First-principles data

[DFT (r2SCAN)] Ag₅Zn₂Sn intermetallic (Immm): hull distance = 72 meV per atom, cohesive energy = 2.52 eV per atom, density of states at the Fermi energy = 0.28 per eV per atom, unrenormalized Sommerfeld coefficient γ0 = 5.28 mJ/(mol K²), D_calc = 9.25 g/cm3, DFT+SOC formation energy = 0.045 eV per atom
[DFT (r2SCAN)] SrLaCu3 (Cmcm): hull distance = 34 meV per atom, cohesive energy = 3.59 eV per atom, density of states at the Fermi energy = 0.68 per eV per atom, unrenormalized Sommerfeld coefficient γ0 = 8.00 mJ/(mol K²), D_calc = 5.72 g/cm3
[DFT (r2SCAN)] C₂Na₃O₆ (Pnnm): hull distance = 37 meV per atom, cohesive energy = 4.92 eV per atom, density of states at the Fermi energy = 0.46 per eV per atom, unrenormalized Sommerfeld coefficient γ0 = 12.0 mJ/(mol K²), D_calc = 2.33 g/cm3
[DFT (r2SCAN)] FeZn intermetallic (I4/mmm): hull distance = 18 meV per atom, cohesive energy = 3.07 eV per atom, density of states at the Fermi energy = 0.32 per eV per atom, unrenormalized Sommerfeld coefficient γ0 = 1.50 mJ/(mol K²), D_calc = 8.00 g/cm3
[DFT (r2SCAN)] TiZn5 (Cmmm): hull distance = 16 meV per atom, cohesive energy = 2.15 eV per atom, density of states at the Fermi energy = 0.38 per eV per atom, unrenormalized Sommerfeld coefficient γ0 = 5.40 mJ/(mol K²), D_calc = 7.18 g/cm3
[DFT (r2SCAN)] Hf2PdSi2 (C2/m): hull distance = 41 meV per atom, cohesive energy = 6.12 eV per atom, density of states at the Fermi energy = 0.39 per eV per atom, unrenormalized Sommerfeld coefficient γ0 = 4.55 mJ/(mol K²), D_calc = 10.42 g/cm3, DFT+SOC formation energy = -0.888 eV per atom
[DFT (r2SCAN)] Mn₂ZrAl intermetallic (Fm-3m): hull distance = 114 meV per atom, cohesive energy = 4.14 eV per atom, density of states at the Fermi energy = 0.76 per eV per atom, unrenormalized Sommerfeld coefficient γ0 = 7.20 mJ/(mol K²), D_calc = 5.87 g/cm3
[DFT (r2SCAN)] Y2Ta4Zn3N3 (C2/c): hull distance = 148 meV per atom, cohesive energy = 5.77 eV per atom, density of states at the Fermi energy = 0.45 per eV per atom, unrenormalized Sommerfeld coefficient γ0 = 12.7 mJ/(mol K²), D_calc = 10.5 g/cm3, DFT+SOC formation energy = -0.864 eV per atom
[DFT (r2SCAN)] AgGa₂ intermetallic (P4/mmm): hull distance = 54 meV per atom, cohesive energy = 2.80 eV per atom, density of states at the Fermi energy = 0.31 per eV per atom, unrenormalized Sommerfeld coefficient γ0 = 2.16 mJ/(mol K²), D_calc = 7.63 g/cm3
[DFT (r2SCAN)] NbMnRuAl intermetallic (F-43m): hull distance = 63 meV per atom, cohesive energy = 5.31 eV per atom, density of states at the Fermi energy = 0.48 per eV per atom, unrenormalized Sommerfeld coefficient γ0 = 4.52 mJ/(mol K²), D_calc = 7.75 g/cm3
[DFT (r2SCAN)] FeCoNi2 (P4/mmm): hull distance = 23 meV per atom, cohesive energy = 4.78 eV per atom, density of states at the Fermi energy = 0.59 per eV per atom, unrenormalized Sommerfeld coefficient γ0 = 5.56 mJ/(mol K²), D_calc = 8.87 g/cm3
[DFT (r2SCAN)] RhCu₃Al₆ intermetallic (Pnnm): hull distance = 83 meV per atom, cohesive energy = 4.23 eV per atom, density of states at the Fermi energy = 0.22 per eV per atom, unrenormalized Sommerfeld coefficient γ0 = 5.2 mJ/(mol K²), D_calc = 5.15 g/cm3
[DFT (r2SCAN)] CGeY₃ (Cmcm): hull distance = 12 meV per atom, cohesive energy = 5.47 eV per atom, density of states at the Fermi energy = 0.38 per eV per atom, unrenormalized Sommerfeld coefficient γ0 = 4.45 mJ/(mol K²), D_calc = 5.26 g/cm3
[r²SCAN+rVV10] Tl₂Cu₂I₅ (thallium copper iodide) (C2/m): hull distance = 96 meV per atom, cohesive energy = 2.59 eV per atom, density of states at the Fermi energy = 0.72 per eV per atom, unrenormalized Sommerfeld coefficient γ0 = 15.21 mJ/(mol K²), D_calc = 6.07 g/cm3, DFT+SOC formation energy = -0.310 eV per atom
[DFT (r2SCAN)] Ca₂FeGe₂ (calcium iron germanide) (C2/m): hull distance = 102 meV per atom, cohesive energy = 3.82 eV per atom, density of states at the Fermi energy = 0.16 per eV per atom, unrenormalized Sommerfeld coefficient γ0 = 1.85 mJ/(mol K²), D_calc = 4.32 g/cm3
[DFT (r2SCAN)] ScRu2Sn (P4/mmm): hull distance = 90 meV per atom, cohesive energy = 5.41 eV per atom, density of states at the Fermi energy = 0.46 per eV per atom, unrenormalized Sommerfeld coefficient γ0 = 4.36 mJ/(mol K²), D_calc = 9.27 g/cm3, DFT+SOC formation energy = -0.441 eV per atom
[DFT (r2SCAN)] DyMgAg intermetallic (P-62m): hull distance = 0.0 meV per atom, density of states at the Fermi energy = 0.75 per eV per atom, unrenormalized Sommerfeld coefficient γ0 = 5.31 mJ/(mol K²), D_calc = 7.03 g/cm3
[DFT (r2SCAN)] TiIrCu (Cmcm): hull distance = 99 meV per atom, cohesive energy = 5.77 eV per atom, density of states at the Fermi energy = 0.74 per eV per atom, unrenormalized Sommerfeld coefficient γ0 = 5.22 mJ/(mol K²), D_calc = 11.62 g/cm3, DFT+SOC formation energy = -0.535 eV per atom
[DFT (r2SCAN)] MgMnPdPt intermetallic (I-4m2): hull distance = 24 meV per atom, cohesive energy = 4.40 eV per atom, density of states at the Fermi energy = 0.22 per eV per atom, unrenormalized Sommerfeld coefficient γ0 = 2.04 mJ/(mol K²), D_calc = 10.41 g/cm3, DFT+SOC formation energy = -0.704 eV per atom
[DFT (r2SCAN)] Y₂CoPd intermetallic (P4/mmm): hull distance = 5 meV per atom, cohesive energy = 4.78 eV per atom, density of states at the Fermi energy = 0.45 per eV per atom, unrenormalized Sommerfeld coefficient γ0 = 4.24 mJ/(mol K²), D_calc = 6.95 g/cm3
[DFT (r2SCAN)] La₂Ni₃PtP₄ (lanthanum nickel platinum phosphide) (P-4m2): hull distance = 61 meV per atom, cohesive energy = 5.18 eV per atom, density of states at the Fermi energy = 0.39 per eV per atom, unrenormalized Sommerfeld coefficient γ0 = 9.2 mJ/(mol K²), D_calc = 7.99 g/cm3, DFT+SOC formation energy = -1.068 eV per atom
[DFT (r2SCAN)] Zn₁₃Al₂ intermetallic (R-3m): hull distance = 89 meV per atom, cohesive energy = 1.67 eV per atom, density of states at the Fermi energy = 0.26 per eV per atom, unrenormalized Sommerfeld coefficient γ0 = 9.2 mJ/(mol K²), D_calc = 6.03 g/cm3
[DFT (r2SCAN)] Ca₆PdIn₅ intermetallic (Immm): hull distance = 44 meV per atom, cohesive energy = 2.95 eV per atom, density of states at the Fermi energy = 0.52 per eV per atom, unrenormalized Sommerfeld coefficient γ0 = 14.8 mJ/(mol K²), D_calc = 4.71 g/cm3
[DFT (r2SCAN)] NdSe₂ (neodymium selenide) (P4/nmm): hull distance = 30 meV per atom, density of states at the Fermi energy = 0.15 per eV per atom, unrenormalized Sommerfeld coefficient γ0 = 1.02 mJ/(mol K²), D_calc = 6.76 g/cm3